Formula; Space group; System; Functional; Remark; Result; experiment
KB3N2H12; Cmcm; -; DFT-r2SCAN; has imaginary modes; "phonon ω_min (imaginary modes negative) -198 cm-1; maximum phonon wavenumber 3484 cm-1; frequency of the uppermost LO branch as q → 0 3483 cm-1"; -
CoAsS; Pmn21; -; r2SCAN+rVV10; -; calculated bandgap energy 0.08 eV; CoAsS (cobaltite, Pca21): band gap = 0.5 eV
InBi; Fm-3m; -; r2SCAN+rVV10; -; N(E_F) 0.61 per eV per atom; -
Co2FeAl(100) [Fm-3m] on top of ZnAl2Se4(100) [I-4]; -; -; r2SCAN+rVV10; -; "shortest nearest-neighbour distance across the interface 2.26 Å; interface dipole barrier -1.65 eV"; -
TlHIF7; P-1; -; r2SCAN shifted to the HSE06 gap + spin-orbit coupling; -; "long-wavelength limit of the optical refractive index n_∞ 1.67; high-frequency relative permittivity 2.80; RI at 589 nm 1.70; birefringence in the long-wavelength limit 0.090; birefringence value (Δn) at λ = 589 nm 0.097; Abbe number V_d 34"; -
BaCaTe4; P4/nbm; V_Te defect, at the defect's most favorable μ limit; r2SCAN+rVV10 with HSE06 band edges; -; "charge-state 0 formation energy (E_F at the VB maximum) 0.86 eV; charge-state -1 formation energy (E_F at the VB maximum) 1.73 eV; charge-state -2 formation energy (E_F at the VB maximum) 3.14 eV"; -
InSb0.378P0.622; F-43m; random substitutional alloy; r2SCAN+rVV10; -; ΔE_f -0.26 eV/atom; -
In3Al3N5Sb; Cm; -; DFT-r2SCAN; -; calculated bandgap energy 0.00 eV; -
glassy In0.47Zn0.3Zr0.23O1.465; -; -; r2SCAN with HSE06's shift; a learned potential made the glass; refractive index at a wavelength of 633 nm 2.095; -
LiCuHgHfO4; P2/c; -; DFT-r2SCAN; -; "shear modulus μ 29 GPa; Young modulus 77 GPa"; -
YAlC; Cmcm; -; r2SCAN+D4; -; ΔE_f -0.33 eV/atom; -
Sr3Pd4Sn2; C2/m; -; DFT-r2SCAN; -; calculated bandgap energy 0.00 eV; -
Li4Ta3NbO12; R3; Hf on Nb's site; the study of a defect in DD-RSH-CAM (with r2SCAN's lattice and size correction); -; "donor level below the CBM (DD-RSH-CAM) 4.59 eV; DD-RSH-CAM acceptor ionisation energy of the defect, measured from the valence band edge 1.90 eV; min(E_T − E_V, E_C − E_T) for the deepest defect level in DD-RSH-CAM 1.90 eV"; -
SrGa2P2; R-3m; -; DFT-r2SCAN; -; energy separation ΔE to the next valence band 1.55 eV; -
ErNiIn; P-62m; -; DFT-r2SCAN; -; "resistivity temperature coefficient α at 300 K 0.35 % per K; 77 K resistivity 8.6 μΩ-cm; 8 nm wire resistivity at 300 K along the best of three axes 29 μΩ-cm; current-weighted average electron MFP ⟨ℓ⟩ at 300 K 4.0 nm; Drude lifetime τ_D at T = 300 K 7.5 fs; electronic thermal conductivity LσT at 300 K (Wiedemann–Franz) 17 W m⁻¹ K⁻¹"; -
ZnV2O6; Amm2; -; DFT-r2SCAN; -; average electron effective mass 2.10 m0; -
ZrSeTe; P21/m; -; rev-vdW-DF2; doubtful: it relaxed to a cell whose proportions differ from the given one's by over 8%; "density of states N(E) averaged over approximately E_F ± 0.4 eV 0.244 states/eV per atom; relative energy E_rel (reference: C2/m ordering) 6.314 meV/atom"; -
La2PdAu3; Pmm2; -; DFT-r2SCAN; -; V/N 24.0 Å³ per atom; -
Hf2Zr2P; P-3m1; -; SevenNet-l3i5 (machine-learned potential); -; bulk modulus B_0 109 GPa; -
Rb3Bi2(PO4)3; C2/c; -; derived from HSE06, and from the study of self-trapping (r2SCAN, with the carrier's self-interaction removed), with any spin-orbit correction; -; calculated band gap (including any spin-orbit correction) minus the self-trapped electron level depth 0.73 eV; -
Na2Ba6Nb2O9(PO4)2; P-3m1; -; DFT-r2SCAN; -; "pressure derivative of the band gap 17.0 meV/GPa; calculated bandgap volume deformation potential α_V -1.52 eV; calculated V(∂E_g^dir/∂V) -1.52 eV; incompressibility K 89.1 GPa"; -
V(SO4)2; P1; -; r2SCAN+U shifted to the HSE06 gap; -; "long-wavelength limit of the optical refractive index n_∞ 1.90; high-frequency relative permittivity 3.60; RI at 589 nm 2.02; birefringence in the long-wavelength limit 0.167; birefringence value (Δn) at λ = 589 nm 0.226; threshold energy for direct absorption of 1 per micrometer 2.43 eV"; -
InS; P63/mmc; at a temperature of 300 K; r2SCAN+rVV10; -; "phonon frequency at 50% of cumulative κ_lat (grain size 100 nm) 61 cm-1; phonon frequency at 90% of cumulative κ_lat (grain size 100 nm) 99 cm-1"; -
AgAuS; P21/m; -; r2SCAN+rVV10; -; bulk modulus B_0 42 GPa; -
Cd(C2H6OS)2(SCN)2; P-1; -; r2SCAN+rVV10; -; "pressure derivative of the band gap -3.9 meV/GPa; calculated bandgap volume deformation potential α_V 0.06 eV; calculated V(∂E_g^dir/∂V) 0.07 eV; incompressibility K 14.2 GPa"; -
Mg3Hg2Se5; I-4m2; -; r2SCAN and r2SCAN+rVV10; signs depend on the cell's orientation; "linear electro-optic coefficient r51 7.19 pm/V; linear electro-optic coefficient r13 5.25 pm/V"; -
Ni5Ga2Sb; I4/mmm; -; DFT-PBEsol; -; lowest zone-centre optic mode frequency (negative when imaginary) 111.8 cm-1; -
Li2SrPH; Cmcm; -; vdW-DF-cx; -; average electron effective mass 0.80 m0; -
Te2O5; P21; -; DFT-r2SCAN; signs depend on the cell's orientation; "linear electro-optic coefficient r22 5.04 pm/V; linear electro-optic coefficient r43 4.63 pm/V; linear electro-optic coefficient r32 4.00 pm/V; linear electro-optic coefficient r41 -2.64 pm/V; linear electro-optic coefficient r63 -1.82 pm/V; linear electro-optic coefficient r52 -1.44 pm/V"; -
BaGaSn; P-6m2; -; DFT-r2SCAN; -; ΔE_f -0.65 eV/atom; -
Ti6MoFe; I4/mmm; W_Mo defect, 1-in-4 replacement; DFT-r2SCAN; -; density of states N(E) averaged over approximately E_F ± 0.4 eV 1.307 states/eV per atom; -
K3TiV2O8; C2/m; -; r2SCAN+U; -; spacing between the uppermost valence band and the next one of like spin 2.50 eV; -